First-principles data

formula, symmetry, method, remark, result
AgPdTi₄, Cmmm, DFT-PBEsol, -, volume of the conventional unit cell (Z = 2) 193.2 Å³
NaTlTe2, P-6m2, r2SCAN+rVV10, -, cell volume V (Z = 1) 140.1 Å³
Al₂NiCo, Cm, DFT-PBEsol, -, volume of the conventional unit cell (8 atoms) 94.06 Å³
Ag₂SrSi₂, I4/mmm, PET-MAD-S 1.6 (machine-learned potential), -, unit cell volume 202.3 Å³; number of atoms in the cell 10; volume per atom 20.23 Å³
ScNaSe₂, P-3m1, SevenNet-0 (machine-learned potential), -, unit cell volume (Z = 1) 94.39 Å³
OsURbO₆, Imma, DFT-r2SCAN, -, volume of the unit cell (36 atoms) 601.2 Å³
ZnPd₂Sc, P4/mmm, PET-OMat-S (machine-learned potential), -, volume of the unit cell 64.94 Å³; number of atoms in the cell 4; volume per atom 16.24 Å³
Ga₄P₃Sb, Amm2, DFT-PBEsol, -, conventional cell volume 359.5 Å³; number of formula units Z 2
SnPtRh₂, P4/mmm, DFT-PBEsol, -, unit cell volume 60.94 Å³; number of formula units Z 1; volume per atom 15.24 Å³
CdAg₂GeTe₄, I-4, HSEsol, -, volume of the conventional unit cell (Z = 2) 497.9 Å³
Pt₂W, I4/mmm, PET-OMAD-S (machine-learned potential), -, cell volume V (6 atoms) 91.78 Å³; volume per atom 15.30 Å³
Al₁₆SiSb₁₅, I-43m, DFT-r2SCAN, -, cell volume V 1857 Å³; number of formula units Z 2; volume per atom 29.02 Å³
ordered Ge₀.₃₇₅Sn₀.₆₂₅, Fmm2, PET-MAD-S 1.6 (machine-learned potential), -, cell volume V 979.8 Å³; number of atoms in the cell 32
SrBa₂TeO₆, R-3, DFT-HSE06, -, unit cell volume (hexagonal axes) 474.9 Å³; number of formula units Z 3
SF₇B, F23, r2SCAN+rVV10, -, unit cell volume 2840 Å³; number of atoms in the cell 144; volume per atom 19.72 Å³
ZrTi₅VN₇, R3m, DFT-PBEsol, -, cell volume V (hexagonal axes) 399.6 Å³; number of formula units Z 3
NbZrPbSnO₆, Imm2, DFT-r2SCAN, -, unit-cell volume 282.8 Å³; number of formula units Z 2
PtSn₂Se₆, P-31m, DFT (LDA), doubtful: it relaxed to a cell whose proportions differ from the given one's by over 8%, cell volume V 209.9 Å³; number of formula units Z 1
PdSrP, P2₁3, DFT-r2SCAN, -, volume of the conventional unit cell (12 atoms) 265.2 Å³
Ru₂Nd₂O₇, Fd-3m, DFT-r2SCAN, -, cell volume 1118 Å³; number of atoms in the cell 88; volume per atom 12.71 Å³
Co₂PtGeSi₂, Amm2, PET-OMat-S (machine-learned potential), -, cell volume V 169.5 Å³; number of atoms in the cell 12
NiPt₅Si₃, Amm2, DFT-PBEsol, -, unit cell volume (18 atoms) 251.1 Å³; volume per atom 13.95 Å³
Al₅V₂, P4/mbm, DFT-PBEsol, -, unit cell volume (Z = 2) 216.4 Å³
InIrZrMg, F-43m, CAM-B3LYP, -, cell volume 283.8 Å³; number of formula units Z 4; volume per atom 17.74 Å³
In₄IrCo₃Fe₄Ti₄, P-43m, DFT-PBEsol, -, cell volume V 217.9 Å³; number of formula units Z 1
CoCuSi2, Pmc21, DFT-PBEsol, -, cell volume 97.26 Å³; number of formula units Z 2
Mg5In, P-62m, DFT-PBEsol, -, unit cell volume (Z = 1) 134.2 Å³; volume per atom 22.36 Å³
PbSbO₂Cl, Cmcm, r2SCAN+rVV10, -, unit cell volume (Z = 4) 371.0 Å³; volume per atom 18.55 Å³
NaCl-type LiBr, -, r2SCAN+rVV10, -, unit cell volume 161.0 Å³; number of formula units Z 4
NiIrW₂, Pmmm, DFT-r2SCAN, -, conventional cell volume (4 atoms) 56.30 Å³
RhCeAs, Pnma, r2SCAN+rVV10, -, volume of the conventional unit cell (Z = 4) 238.9 Å³
ZnSnTe₂, R-3m, DFT-PBEsol, -, volume of the conventional unit cell (hexagonal axes) 315.5 Å³; number of formula units Z 3; volume per atom 26.29 Å³